Calculated properties

Crystal  Symmetry  Theory  Remark  Net moment [μB/formula unit]
TlFeF₆  R3̄, #148  DFT-r2SCAN  other calculations of this phase find no net moment  5.00
Mg₃GaN₃  R3m, #160  DFT-HSE06  -  0.00
brownmillerite Ca₂MnFeO₅  -  r2SCAN+U+rVV10  -  0.00
BiMn₂VO₇  Cm, #8  WC  another spin order may be lower  8.00
URu₂Si₂  I4/mmm, #139  DFT-r2SCAN  the magnetic order is undecided  2.33
Pd4Al3Sn  P21  DFT-PBEsol  -  0.00
Fe₄GaSb  P3m1, #156  r2SCAN+rVV10  -  9.5
Ba₃MnN₃  P6₃/m, #176  DFT-r2SCAN  -  0.00
MgFeAl₉  P6₃/mmc, #194  DFT-r2SCAN  -  0.00
Nb₂₀C₁₅O₄  P2/m, #10  DFT-r2SCAN  -  0.00
LaLuRu₂O₆  R3, #146  revTPSS  another spin order may be lower  1.99
CsCl-type LuPd  -  RPBE  -  0.00
double perovskite Ca₂ScOsO₆  -  DFT-r2SCAN  -  0.00
CaY₂O₄  Fd3̄m, #227  DFT-r2SCAN  -  0.00
monoclinic double perovskite Sr₂YbNbO₆  -  DFT-HSE06  in its own antiferromagnetic order  0.00
AlB2-type CrB₂  -  DFT-HSE06  other calculations of this phase find no net moment  2.33
GdAgGa2Al  I-4m2  LDA (VWN)  another spin order may be lower  7.01
TiRhGa  P6₃/mmc, #194  r2SCAN+rVV10  -  0.00
TiTaN₃  Pnma, #62  DFT-r2SCAN  -  0.00
Rb2MnCr2Te5  P3m1  r2SCAN+rVV10  the magnetic order is undecided  11.0
Tl(PF₆)Ar₂  P3̄m1, #164  DFT-r2SCAN  -  0.00
Zn3(AsO4)2  Cmce  DFT-HSE06  -  0.00
Rb2CoP2O7  Cc  DFT-r2SCAN  -  0.00
L12 VRh₃  -  r2SCAN+rVV10  -  0.00
LaRh₂Ga₂  P4/nmm, #129  DFT-r2SCAN  -  0.00
NaErMgCl₆  Cc, #9  r2SCAN+rVV10  4f moments left out  0.00
Li₅Sc₄TaIr₄ZnSn₅  I4̄, #82  r2SCANh  -  0.00
Ca₅PtAu₂  Pbam, #55  DFT-r2SCAN  -  0.00
NaLiTi₄O₈  F4̄3m, #216  RPBE  another spin order may be lower  0.80
WVS₂Se₂  P3m1, #156  DFT-PBE  another spin order may be lower  0.81
Mn2Hf2Ta3O13  C2/m  DFT-PBE  -  0.00
ZnBe₂Se₃  Pna2₁, #33  r2SCAN+rVV10  -  0.00